First-principles data

N2H8NbOF5 (C2/c) was studied in r2SCAN+rVV10, where its conventional cell volume equals 1190 Å³ and its number of formula units Z equals 8.

Within LDA+U, BaTiWO6 (P312) is found to have a volume of the conventional unit cell of 128.8 Å³ and a number of atoms in the cell of 9.

AuCa2As (Fm-3m) was studied in r2SCAN+D3(BJ), where its cell volume V equals 369.7 Å³, its number of atoms in the cell equals 16 and its volume per atom equals 23.10 Å³.

Within PET-OMat-S (machine-learned potential), Sr2Ni6Sn (C2/m) is found to have a unit cell volume of 308.2 Å³, a number of atoms in the cell of 18 and a volume per atom of 17.12 Å³.

Cs2Ba2(CO3)3 (I213) was studied in r²SCAN, where its conventional cell volume (Z = 4) equals 1113 Å³.

calcite-type zinc carbonate was studied in r²SCAN, where its unit cell volume (hexagonal axes) equals 280.2 Å³ and its number of formula units Z equals 6.

Within PET-OMat-S+D3(BJ) (machine-learned potential), TlNa2KBr3Cl (Pm) is found to have a volume of the conventional unit cell of 236.6 Å³, a number of atoms in the cell of 8 and a volume per atom of 29.58 Å³.

MnRh2Sb (I4/mmm) was studied in HSE, where its cell volume V (8 atoms) equals 122.4 Å³.

Within r2SCAN+D4, CdSbO3 (R3) is found to have a volume of the conventional unit cell (hexagonal axes) of 401.4 Å³ and a number of atoms in the cell of 30.

Within PET-MAD-S 1.6 (machine-learned potential), AgGaSSe (Cc) is found to have a conventional cell volume of 369.4 Å³, a number of formula units Z of 4 and a volume per atom of 23.09 Å³.

B2 IrSc was studied in LDA, where its conventional cell volume (2 atoms) equals 31.62 Å³.

Within r²SCAN, MgHf3Ti2Ni6 (Immm) is found to have a conventional cell volume (24 atoms) of 353.6 Å³.

Within LDA, NiYC2 (Amm2) is found to have a volume of the unit cell (Z = 2) of 91.87 Å³.

Within PBEsol+D3, Ga4Ge2TeSe (I-4) is found to have a unit cell volume (16 atoms) of 394.4 Å³.

Within r²SCAN, SnInSb (F-43m) is found to have a unit cell volume of 387.4 Å³, a number of atoms in the cell of 12 and a volume per atom of 32.28 Å³.

Nb3TiC2 (Pm) was studied in r2SCAN+rVV10, where its unit cell volume equals 82.26 Å³ and its number of atoms in the cell equals 6.